Simulation summary

| compound | symmetry | system | functional | remark | result |
|---|---|---|---|---|---|
| Ru₃Ta₂ | Pnma, No. 62 | - | DFT (r2SCAN) | - | heat of formation -0.43 eV/atom |
| InAuS₂ | P6₃/mmc, No. 194 | - | DFT (r2SCAN) | - | elastic shear modulus 17.3 GPa; modulus of elasticity 47.9 GPa; negative ratio of transverse to axial strain 0.38; ρ 6.55 g cm⁻³; bulk modulus B 58.8 GPa; universal anisotropic index 6.8 |
| HgCuCs₂Cl₆ | I4/mmm, No. 139 | - | r2SCAN+rVV10 | - | E_hull 0.0 meV atom⁻¹; E_coh 2.94 eV/atom; ρ 4.42 g cm⁻³; formation energy E_f calculated with spin–orbit coupling (SOC) -1.503 eV/atom |
| amorphous B50N50 at 2.735 g/cm³ | - | - | r2SCAN+rVV10 | a learned potential made the glass | harmonic specific heat at 100 K 0.124 J/(g K); harmonic specific heat at 150 K 0.283 J/(g K); harmonic specific heat at 200 K 0.465 J/(g K); harmonic specific heat at 250 K 0.646 J/(g K); harmonic specific heat at 300 K 0.816 J/(g K); harmonic specific heat at 400 K 1.10 J/(g K) |
| Ni₂Y₆Te | Immm, No. 71 | - | DFT (r2SCAN) | - | worst-axis ρ_0λ 53.2 ×10⁻¹⁶ Ω m² |
| Bi₄HfScCa₂ | P2/m, No. 10 | - | r2SCAN+rVV10 | - | worst-axis ρ_0λ 72.6 ×10⁻¹⁶ Ω m² |
| TaZrLaN₃ | P2₁/m, No. 11 | - | DFT (r2SCAN) | - | average interband contribution to Im(ε) in the 800–2500 nm range 18 |
| Ga₂Au₂Sc₅ | Cmce, No. 64 | - | DFT (r2SCAN) | - | C_abs/V of a small sphere in water (400–700 nm) 23 μm²/μm³; C_abs/V of a small sphere in water (700–1350 nm) 5.5 μm²/μm³ |
| RhBi₂AgO₆ | R3, No. 146 | - | HSE06 + SOC | - | intrinsic carrier conc. (T = 600 K) 9.9e+16 cm⁻³; intrinsic carrier conc. (T = 900 K) 3e+18 cm⁻³ |
| indium gallium zinc oxide | R3m, No. 160 | titanium-for-indium substitution | DD-RSH-CAM | further charges may be stable | zero-phonon line for hole capture in charge state 0 3.49 eV; Franck–Condon relaxation energy on hole trapping by the 0 charge state 1.24 eV; mean phonon energy ħω for hole capture at q = 0 68 meV; Huang–Rhys factor (lower bound) for hole capture in the 0 charge state 18.2 |
| RhNiCaAs₂ | P4/nmm, No. 129 | - | DFT (r2SCAN) | - | real relative permittivity (n² − k²) at 633 nm -0.99; imaginary part of the dielectric function at 633 nm 19 |
| SiTe | Fm-3m | - | r2SCAN+rVV10 | - | cell volume per atom 23.9 A^3/atom |